mercury telluride (F-43m, cubic) | PBE | incompressibility 34 GPa [measured: bulk modulus 42.3 GPa (zincblende)]
PdPtGe (P4/nmm) | r²SCAN | incompressibility 172 GPa
LaAlTeSe (Pm, monoclinic), m/n superlattice, m = 3, n = 3 | r²SCAN | incompressibility 54 GPa
Ta5WMn4 (P4/mmm, tetragonal) | r²SCAN | incompressibility 253 GPa